With r2SCAN + spin-orbit coupling, we obtain for F6Sn2V (#164) a V orbital magnetic moment (spin quantization axis along c) of -0.036 Bohr magnetons and an orbital magnetic moment of vanadium with spins along the a axis of -0.034 Bohr magnetons.

With r2SCAN + spin-orbit coupling, we obtain for CoFe3Rh12 (#123) a Co orbital magnetic moment (spin quantization axis along c) of 0.081 Bohr magnetons and an orbital magnetic moment of cobalt with spins along the a axis of 0.085 Bohr magnetons.